Simulation summary

## Sc4GaSnC2 [P-6m2]
r2SCAN results
Fermi-level DOS including spin-orbit effects: 0.16 per eV per atom

## Hf2ZrNi2AuZn3 [Amm2, #38]
r2SCAN results
Fermi-level DOS including spin-orbit effects: 0.57 per eV per atom

## HfMn3Pd12 [P4/mmm, #123]
r2SCAN results
Fermi-level DOS including spin-orbit effects: 0.64 per eV per atom

## Ni2PdSn [Fm-3m, #225]
r2SCAN results
Fermi-level DOS including spin-orbit effects: 0.56 per eV per atom